Computed values

According to DFT (LDA), Sn6AgNi (P-3) (remark: doubtful: it includes the strain energy of another functional's geometry) has an E − E(R-3 ordering) of 22.95 meV atom⁻¹.